According to HISS, a RhGeTe(1 0 0) slab (Pbca) (thickness t = 9.5 Å) has a surface electron affinity of 4.75 eV.

According to hybrid DFT (HSE06), the (100) surface of NdN (Fm-3m) (ending in NdN over NdN, from the bulk band edges) (remark: 4f levels left out) has a surface electron affinity of 2.89 eV.

At the MS-PBEl level, an ordered PdSe0.5S1.5(1 0 0) slab (P2_1) (thickness t = 17.3 Å) shows a surface electron affinity of 4.37 eV.

According to hybrid DFT (HSE06), the (100) surface of Fr4OCl2 (I4/mmm) (11.6 Å film) has a surface electron affinity of 1.17 eV.